First-principles data

According to r2SCAN+rVV10, Ti2O3F (space group Amm2) has a least plasma energy over polarisations of 1.17 eV, a share of sunlight that a flat surface absorbs of 79 %, a plasmonic quality −ε1/ε2 at 633 nm of 0.00, a reflectance at 633 nm of 8 % and a contrast of the reflectance between polarisations at 633 nm of 7 points.

At the r2SCAN meta-GGA level, hexagonal KTa3S6 (space group P-62m) shows a least plasma energy over polarisations of 0.21 eV, a share of sunlight that a flat surface absorbs of 73 %, a plasmonic quality −ε1/ε2 at 633 nm of 0.00, a reflectance at 633 nm of 21 % and a transmittance of daylight through a film 10 nm thick of 79 %.

According to DFT (PBEsol), cubic Y2PtAu (space group Fm-3m) (wavelength: 633, thickness: 10) has a least plasma energy over polarisations of 5.83 eV, a reflectance at 633 nm of 43 %, a plasmonic quality −ε1/ε2 at 633 nm of 0.32, a lightness L* of 65, a redness a* of 7 and a yellowness b* of 4.

At the DFT (PBEsol) level, rhombohedral BaCu2Si (space group R-3m) (wavelength: 555, thickness: 10) shows a least plasma energy over polarisations of 2.98 eV, a ratio of the second-greatest to the greatest of the three principal plasma energies of 1, a reflectance at 555 nm of 50 %, a plasmonic quality −ε1/ε2 at 555 nm of 0.23, a lightness L* of 74 and a redness a* of 1.

According to r2SCAN+rVV10, orthorhombic Zn2F5 (space group Cmmm) has a least plasma energy over polarisations of 0.54 eV, a share of sunlight that a flat surface absorbs of 53 %, a plasmonic quality −ε1/ε2 at 633 nm of 2.16 and a reflectance at 633 nm of 50 %.

According to r2SCAN meta-GGA, HfBr3 (space group P63/mcm) has a least plasma energy over polarisations of 0.51 eV, a share of sunlight that a flat surface absorbs of 71 %, a plasmonic quality −ε1/ε2 at 633 nm of 0.00, a reflectance at 633 nm of 33 % and a contrast of the reflectance between polarisations at 633 nm of 62 points.

According to r2SCAN meta-GGA, cubic ScHfN2 (space group Fd-3m) has a least plasma energy over polarisations of 6.56 eV, a share of sunlight that a flat surface absorbs of 24 %, a plasmonic quality −ε1/ε2 at 633 nm of 7.29, a reflectance at 633 nm of 91 %, a contrast of the reflectance between polarisations at 633 nm of 0 points and a ratio of the second-greatest to the greatest of the three principal plasma energies of 1.

At the r2SCAN+rVV10 level, Hg4TaCl6 (space group P-31m) shows a least plasma energy over polarisations of 0.30 eV, a share of sunlight that a flat surface absorbs of 46 %, a plasmonic quality −ε1/ε2 at 633 nm of 0.53, a reflectance at 633 nm of 57 %, a transmittance of daylight through a film 10 nm thick of 86 % and a contrast of the reflectance between polarisations at 633 nm of 56 points.

According to r2SCAN meta-GGA, Pd2Te4Se3 (space group P31m) (wavelength: 633, thickness: 10) has a least plasma energy over polarisations of 5.78 eV, a ratio of the second-greatest to the greatest of the three principal plasma energies of 0.94, a reflectance at 633 nm of 74 %, a plasmonic quality −ε1/ε2 at 633 nm of 0.85, a lightness L* of 90 and a redness a* of -2.

At the r2SCAN meta-GGA level, tetragonal Ba2TaO4 (space group I4/mmm) shows a least plasma energy over polarisations of 2.44 eV and a share of sunlight that a flat surface absorbs of 56 %.

At the r2SCAN meta-GGA level, monoclinic TaBr2F (space group C2/m) shows a least plasma energy over polarisations of 0.12 eV, a share of sunlight that a flat surface absorbs of 75 %, a plasmonic quality −ε1/ε2 at 633 nm of 0.00, a reflectance at 633 nm of 25 % and a transmittance of daylight through a film 10 nm thick of 79 %.

At the r2SCAN meta-GGA level, orthorhombic CaPdAs (space group Pnma) shows a least plasma energy over polarisations of 2.77 eV, a share of sunlight that a flat surface absorbs of 54 %, a plasmonic quality −ε1/ε2 at 633 nm of 0.00, a reflectance at 633 nm of 18 % and a transmittance of daylight through a film 10 nm thick of 61 %.